First-principles data

| formula | symmetry | theory | electric field gradient V_zz at Ra [×10²¹ V/m²] | electric field gradient V_zz at Mn [×10²¹ V/m²] | electric field gradient V_zz at W [×10²¹ V/m²] | tungsten electric field gradient (EFG) asymmetry parameter | electric field gradient V_zz at O [×10²¹ V/m²] | oxygen electric field gradient (EFG) asymmetry parameter |
|---|---|---|---|---|---|---|---|---|
| Ra2MnWO6 | Fm-3m | r2SCAN+U | 0.00 | 0.00 | -0.03 | 0.00 | 2.83 | 0.00 |